| Compound | Method | Remark | Allen-Feldman thermal conductivity at 300 K [W/(m K)] | Thermal diffusivity at 300 K [mm²/s] |
|---|---|---|---|---|
| a-SiCNH (atomic ratio Si:C:N:H = 17:23:18:42, density 2.080 g/cm³) | r2SCAN+rVV10 | a learned potential made the glass; this method failed its lab check; its conductivities tend to be low | 0.852 | 0.426 |
| amorphous silicon zirconium oxynitride (Si₀.₇₅Zr₀.₂₅O₁.₆₀₇N₀.₂₆₂) | r2SCAN+rVV10 | a learned potential made the glass; this method failed its lab check; its conductivities tend to be low | 0.831 | 0.434 |
| a-Si₀.₆₇La₀.₁₉Al₀.₁₄Ox | r2SCAN+rVV10 | a learned potential made the glass; this method failed its lab check; its conductivities tend to be low | 0.737 | 0.401 |